First-principles data

SG4 predicts that Pb2CN2Cl2 (C2/m) has a cell volume of 293.1 Å³ and a number of formula units Z of 2. rev-vdW-DF2 predicts that ordered Si0.5Ge0.125Sn0.375 (Pmm2) has a unit cell volume of 207.8 Å³, a number of atoms in the cell of 8 and a volume per atom of 25.97 Å³. MACE-MPA-0 (machine-learned potential) predicts that CdZnO2 (P-6m2) has a unit cell volume of 56.68 Å³ and a number of formula units Z of 1. PET-MAD-S 1.6 (machine-learned potential) predicts that hexagonal molybdenum monophosphide has a conventional cell volume (Z = 1) of 28.84 Å³ and a volume per atom of 14.42 Å³. PBE predicts that MgTiH6 (R-3m) has a unit cell volume (hexagonal axes) of 146.6 Å³, a number of atoms in the cell of 24 and a volume per atom of 6.110 Å³. r²SCAN+rVV10 predicts that CdTl2SnPo4 (I-42m) has a unit cell volume (16 atoms) of 548.8 Å³. EAM (force field) predicts that B2 TiPd (Pm-3m) has a unit cell volume of 33.53 Å³, a number of formula units Z of 1 and a volume per atom of 16.77 Å³. r²SCAN+U gives Ca2AlWO6 (P21/c) a conventional cell volume (20 atoms) of 219.6 Å³. PBEsol predicts that Sr2PdAg (P21/m) has a cell volume V of 225.1 Å³ and a number of atoms in the cell of 8. PBE+D3(BJ) predicts that In2SbI (P63mc) has a unit cell volume of 320.7 Å³ and a number of atoms in the cell of 8. PBEsol gives CoCu4 (C2/m) a volume of the conventional unit cell (Z = 2) of 111.4 Å³ and a volume per atom of 11.14 Å³. r²SCAN+rVV10 gives Tl2AgPTe4 (I-42m) a cell volume (Z = 2) of 488.5 Å³ and a volume per atom of 30.53 Å³. PET-OMAD-S (machine-learned potential) predicts that cubic perovskite caesium magnesium chloride has a volume of the conventional unit cell (Z = 1) of 127.0 Å³ and a volume per atom of 25.40 Å³. PBE+D3(BJ) gives ordered W0.5Mo0.5NBr (P-6m2) a unit-cell volume of 86.92 Å³ and a number of atoms in the cell of 6. PET-OMat-S (machine-learned potential) predicts that Hf2VTiO8 (P-4m2) has a unit-cell volume (Z = 1) of 127.5 Å³ and a volume per atom of 10.63 Å³. mBEEF predicts that Ba4SbBiO (I4mm) has a unit cell volume of 526.9 Å³ and a number of formula units Z of 2.